Task: estimate the PET-MAD-S 1.6 (machine-learned potential) result for Ti5Mo (P-1).
Answer: conventional cell volume 101.5 Å³, number of atoms in the cell 6 and volume per atom 16.91 Å³